First-principles data

compound; symmetry; system; theory; remark; result; measured
MgHfZnGa; Pmmm, no. 47; ε_biax = +0.75% in the (010) plane; DFT (r2SCAN); -; lowest optical-branch frequency at the BZ center (negative for an imaginary mode) 119.2 cm⁻¹; -
Cu3Al; Pmmn, no. 59; -; vdW-DF; doubtful: it includes the strain energy of another functional's geometry; ΔEf -0.13 eV/atom; Cu3Al (phase not stated): formation enthalpy -16.8 kcal/mol, or -0.182 eV/atom (298 K)
WRu3; I4/mmm, no. 139; -; AM05; -; "electronic density of states near the Fermi level (within about 0.2 eV) 0.865 states/eV per atom; Fermi-surface average of vF 4.850 10⁵ m/s"; -
amorphous Si57H35C8 at 2.213 g/cm³; -; -; r2SCAN+rVV10; "a learned potential made the glass; the alloy has partly unmixed; this method failed its lab check; its conductivities tend to be low"; vibrational thermal conductivity at 600 K in the Allen–Feldman model 0.639 W/m-K; -
Al4N3As; Cm, no. 8; -; DFT (r2SCAN); -; ΔEf -1.02 eV/atom; -
ScNi; Cmcm, no. 63; -; DFT (r2SCAN); -; ΔEf -0.44 eV/atom; ScNi (phase not stated): formation enthalpy -89.3 kJ/mol (298 K, high temperature calorimetry)
2H-molybdenum ditelluride; P63/mmc, no. 194; applied [11-20]–[0001] shear of +3.6%; DFT (LDA); -; "strain energy per atom 2.521 meV atom⁻¹; shear stress σs 0.907 GPa"; -
RbInO2; R-3m, no. 166; -; DFT (r2SCAN); doubtful; harmonic average of the effective mass of holes over crystal directions 1.365 m₀; -